MACE-MPA-0 (machine-learned potential) predicts that ScBN2 (No. 123) has a cell volume V (Z = 1) of 36.91 Å³ and a volume per atom of 9.228 Å³.

DFT-PBE gives cubic perovskite YAlO3 (Pm-3m) a cell volume V of 51.19 Å³, a number of formula units Z of 1 and a volume per atom of 10.24 Å³.

DFT (LDA) predicts that Bi2Te3 (No. 166) has a cell volume V (hexagonal axes, 15 atoms) of 492.4 Å³.

DFT-PBEsol predicts that LaNi2P2 (No. 139) has a cell volume V of 149.2 Å³ and a number of atoms in the cell of 10.

PET-MAD-S 1.6 (machine-learned potential) gives Pb3HgSTe3 (No. 160) a cell volume V (hexagonal axes, Z = 3) of 751.6 Å³ and a volume per atom of 31.32 Å³.

B3LYP predicts that NaYbS2 (R-3m) has a cell volume V (hexagonal axes, Z = 3) of 273.7 Å³.

AM05 gives MgGaTlSe2Te2 (No. 5) a cell volume V of 437.3 Å³ and a number of formula units Z of 2.

DFT (r2SCAN) predicts that PdCo4 (No. 12) has a cell volume V of 117.5 Å³, a number of formula units Z of 2 and a volume per atom of 11.75 Å³.